DFT results

1. CsKS₂ in Imm2, #44: GAM formation energy -0.83 eV per atom
2. ScGaAlN₃ in I4mm, #107: PET-OMat-S (machine-learned potential) formation energy -1.01 eV per atom
3. TlSbO₃ in P3̄1c, #163: r2SCAN+rVV10 formation energy -1.43 eV per atom
4. SrRu₂Ga₅ in Immm, #71: r²SCAN formation energy -0.36 eV per atom
5. Bi4Ge5O14(BO3)F in P1: r2SCANh formation energy -1.76 eV per atom
6. CsIn₂Bi₂ in I4/mmm, #139: r2SCAN+rVV10 formation energy -0.34 eV per atom
7. Al4Si3C6 in P63mc, no spin: r²SCAN formation energy -0.18 eV per atom
8. Pb4SeS3 in R-3m: r²SCAN formation energy -0.66 eV per atom
9. CaLa₂Mg₉ in R3̄m, #166: r²SCAN formation energy -0.09 eV per atom
10. HgSb₂Se₂Cl₂ in C2/m, #12: r²SCAN formation energy -0.50 eV per atom
11. ScHfZr₂ in P4/mmm, #123: GGA-PBEsol formation energy 0.04 eV per atom
12. Ti₄SnSb in I4mm, #107: r²SCAN formation energy -0.45 eV per atom
13. Cd₂Hg₃Zn₃Se₈ in P3m1, #156: PET-MAD-S 1.6 (machine-learned potential) formation energy -0.58 eV per atom
14. MgBe₂S₃ in Cc, #9: GGA-PBEsol formation energy -1.17 eV per atom
15. LiAg₂IBr₂ in Cmc2₁, #36: r2SCAN+rVV10 formation energy -0.74 eV per atom
16. Tl₂Sr(TeO₃)₂ in C2/m, #12: r2SCAN+rVV10 formation energy -1.47 eV per atom
17. CaVNiP₂ in I4̄m2, #119: r²SCAN formation energy -0.97 eV per atom
18. Cs₂LiScCl₆ in Fm3̄m, #225: r2SCAN+rVV10 formation energy -2.47 eV per atom
19. Rb₃Bi₂InS₆ in C2/m, #12: r2SCAN+rVV10 formation energy -0.99 eV per atom
20. LiFeF6 in R-3: HSE (remark: doubtful: it includes the strain energy of another functional's geometry) formation energy -1.97 eV per atom
21. Pt₃Ga₄ in C2/m, #12: r²SCAN formation energy -0.58 eV per atom
22. Cs₂SiB₄S₉ in C2, #5: r2SCAN+rVV10 formation energy -0.85 eV per atom
23. SnTaS2 in P63/mmc: r2SCAN+rVV10 formation energy -0.97 eV per atom
24. zinc-blende mercury selenide in F4̄3m, #216: GGA-PBEsol formation energy -0.21 eV per atom; vs experiment: formation enthalpy -10.4 kcal/mol, or -0.225 eV/atom (298 K)
25. Pd₅AuIn₄ in P4/mmm, #123: r²SCAN formation energy -0.50 eV per atom
26. NaLiSrZnAs₂ in P3m1, #156: r2SCAN+rVV10 formation energy -0.88 eV per atom
27. Cd₄Sn₃Se₂Te₅ in R3m, #160: PET-OMat-S (machine-learned potential) formation energy -0.33 eV per atom
28. BiBrCl₄ in C2/c, #15: r2SCAN+rVV10 formation energy -0.81 eV per atom
29. Sr₃CaAl₈ in R3m, #160: r²SCAN formation energy -0.30 eV per atom
30. BaSrCo2O6 in P-6m2: r²SCAN formation energy -2.03 eV per atom
31. TaW₄Ru in P3̄m1, #164: MACE-MPA-0 (machine-learned potential) formation energy 0.00 eV per atom
32. Ce4U2O11 in C2: r2SCAN+U formation energy -3.75 eV per atom